With RPBE, we obtain for the (010) surface of Er2Co2Sn in Cmmm an Ead of H using RPBE of -0.62 eV.

With RPBE, we obtain for the (0001) surface of MgHfO3 in R-3 an Ead of H using RPBE of 2.28 eV.

With RPBE, we obtain for Cu₆Pd in R-3m, no. 166 an Ead of H using RPBE of -0.19 eV.

With RPBE, we obtain for the (10-10) surface of Sm3Hg5Cd in P63/mcm an Ead of H using RPBE of -0.40 eV.

With RPBE, we obtain for the SnMn₃Ge₂ (0001) surface in P6/mmm, no. 191 an Ead of H using RPBE of -0.68 eV, an Ead of Cl using RPBE of -1.07 eV and a RPBE adsorption energy of H relative to that of Cl of 0.40 eV.

Calculations on the Ni₆As₅Te₃ (0001) surface in P-3m1, no. 164 with RPBE yield an Ead of H using RPBE of 0.34 eV.